Calculated properties

Zr3AuN (Pm-3m) was studied in DFT-PBEsol, where its conventional cell volume (5 atoms) equals 85.77 Å³.
BaCr2F6 (No. 98) was studied in r2SCAN+U, where its unit-cell volume (36 atoms) equals 556.2 Å³.
CuPd2Pt (No. 123) was studied in EAM (force field), where its unit cell volume equals 56.20 Å³ and its number of formula units Z equals 1.
Within DFT (LDA), Au3SnBi2 (Fmmm) is found to have a volume of the conventional unit cell (Z = 4) of 570.6 Å³ and a volume per atom of 23.77 Å³.
Cu5LiSi2 (No. 166) was studied in DFT-r2SCAN, where its volume of the conventional unit cell (hexagonal axes) equals 279.1 Å³ and its number of formula units Z equals 3.
Ca5Ir (No. 62) was studied in DFT-r2SCAN, where its unit cell volume equals 816.2 Å³ and its number of formula units Z equals 4.
CNTa3 (No. 186) was studied in DFT-r2SCAN, where its unit cell volume equals 124.5 Å³ and its number of formula units Z equals 2.
Ga2Al4PNAs4 (Cm) was studied in PET-MAD-S 1.6 (machine-learned potential), where its unit cell volume equals 478.9 Å³, its number of atoms in the cell equals 24 and its volume per atom equals 19.95 Å³.
Within r2SCAN+U+rVV10, Cu2VO3(PO4) (P-1) is found to have a volume of the conventional unit cell of 261.8 Å³ and a number of atoms in the cell of 22.
Within MACE-MPA-0 (machine-learned potential), Fe3NiPt2 (No. 12) is found to have a unit cell volume of 160.7 Å³ and a number of atoms in the cell of 12.
Ni4Pd7Zn (No. 123) was studied in DFT-r2SCAN, where its conventional cell volume (Z = 1) equals 161.5 Å³.
Within DFT-PBEsol, orthorhombic perovskite O3PbSr is found to have a unit cell volume of 294.6 Å³ and a number of formula units Z of 4.
C2GeSi3 (No. 156) was studied in MACE-MPA-0 (machine-learned potential), where its unit cell volume equals 85.05 Å³ and its number of atoms in the cell equals 6.
MoNbW2 (No. 2) was studied in r2SCAN+SOC, where its unit cell volume equals 130.1 Å³ and its number of formula units Z equals 2.
Within DFT-r2SCAN, LaPa15N16 (Im-3m) is found to have a conventional cell volume (Z = 2) of 976.0 Å³ and a volume per atom of 15.25 Å³.
Ba2NiO4 (I4/mmm) was studied in r2SCAN+rVV10, where its unit cell volume equals 200.0 Å³, its number of formula units Z equals 2 and its volume per atom equals 14.29 Å³.
C6CaK6N12NaSc (No. 10) was studied in DFT-r2SCAN, where its volume of the unit cell equals 415.0 Å³, its number of formula units Z equals 1 and its volume per atom equals 15.37 Å³.
Within DFT-PBEsol, O4PbZn3 (No. 115) is found to have a volume of the unit cell (8 atoms) of 109.7 Å³.
Within PET-OMat-S (machine-learned potential), EuAl2Si2 (P-3m1) is found to have a volume of the unit cell of 107.4 Å³, a number of formula units Z of 1 and a volume per atom of 21.48 Å³.
Pt2SrTa2 (No. 139) was studied in DFT-r2SCAN, where its volume of the conventional unit cell (10 atoms) equals 221.1 Å³.
As2Li3Tm (No. 164) was studied in DFT-r2SCAN, where its conventional cell volume (Z = 1) equals 101.8 Å³.
Bi3CdCsMg3 (No. 25) was studied in r2SCAN+rVV10, where its unit cell volume (Z = 1) equals 264.5 Å³.
Within DFT-r2SCAN, AlCo4Cu4Ga2InTi4 (No. 121) is found to have a unit cell volume of 418.2 Å³ and a number of formula units Z of 2.
Within r2SCAN+rVV10, Al(OH)2Br·2H2O (No. 15) is found to have a unit-cell volume (48 atoms) of 515.5 Å³ and a volume per atom of 10.74 Å³.